First-principles data

r2SCAN with HSE06 band edges predicts that aluminum on the tin site in SrSnSi<sub>3</sub>O<sub>9</sub> (P-6c2) (in the growth regime where the defect forms most readily) (remark: further charges may be stable) has a formation energy with Fermi level at valence band top (charge -1) of 3.50 eV.